Calculated properties

compound & space group & method & remark & result \\
\hline
spinel Rh$_2$ZnO$_4$ & - & r2SCAN + SOC & The undoped crystal's own electrons and holes change the coefficient by 10 μV/K or more up to 10¹⁸ per cm³ at 900 K, and the second set's often at heavier doping and lower temperature too. Those values hang on the gap, and on giving electrons and holes the same relaxation time. r2SCAN usually makes a gap too narrow. HSE06 gives these bands a gap of 2.92 eV & σ/τ at zero doping and T = 900 K 0.0086 ×10¹⁸ per Ω m s \\
CeSi & Pnma & r2SCAN & - & small-sphere absorption in water over the 400–700 nm range 13 μm²/μm³; small-sphere absorption in water over the 700–1350 nm range 6.1 μm²/μm³ \\
MoSrF$_6$ & P312 & r2SCAN+U & - & electron effective mass along [001] 4.8 mₑ \\
RaTi(BO3)2 & R-3m & r2SCAN & - & conduction-band effective mass 2.20 mₑ \\